DFT results

Compound & Symmetry & Theory & Remark & Net moment per formula unit [μB] \\
\hline
Co2 Yb1 & Fd-3m & LDA & 4f moments left out & 1.27 \\
Co24 Ta5 & I-43m & r2SCAN & - & 38.53 \\
La2CoSb3 & P63/mmc & r2SCAN+rVV10 & the magnetic order is undecided & 0.22 \\
Hg4 S3 Te1 & Pmn2_1 & r2SCAN+rVV10 & - & 0.00 \\
AgIn31Te16Se32 & Cm & r2SCAN+rVV10 & - & 0.00 \\
Cs12Hg12GaSb11Se36 & Cm & HSEsol & - & 0.00 \\
Sr3ZrSi2O9 & P-3m1 & r2SCAN & - & 0.00 \\
Br4 Mo1 & C2/m & r2SCAN & another spin order may be lower & 1.0 \\
Tl2PbHgSe4 & I-42m & r2SCAN+rVV10 & - & 0.00 \\
Mn1 Pd1 Si1 & Pnma & r2SCAN & - & 3.26 \\
Ge4 O25 Re2 V4 & P-1 & r2SCAN+rVV10 & - & 0.00 \\
As1 Gd2 P5 & C2/m & PBE+U & another spin order may be lower & 14.29 \\
CrMnAlB2 & Amm2 & r2SCAN & - & 0.00 \\
O6 Ta1 Ti1 V1 & I4_1md & r2SCAN+U & - & 0.00 \\
Fe2 Ge1 Sn1 & P6mm & r2SCAN & the magnetic order is undecided & 0.00 \\
Mn6FeInO2 & Fm-3m & r2SCAN & another spin order may be lower & 25.00 \\
Ta3Co & Pm-3n & r2SCAN & - & 0.00 \\
LiSrYH4F2 & I4mm & r2SCAN & - & 0.00 \\
I2 Pb1 & I4/mcm & PBE & - & 0.00 \\
As2 Cu1 In3 Se2 & P-4m2 & r2SCAN+rVV10 & - & 0.00 \\
Al2 Ge2 La1 & P-3m1 & r2SCAN & - & 0.00 \\
Te2 Th1 & P-3m1 & r2SCAN+rVV10 & - & 0.00 \\
anti-K2NiF4-type Sr4P2O & - & r2SCAN & - & 0.00 \\
Al6 C1 Si1 Ti2 & R-3m & r2SCAN & - & 0.00 \\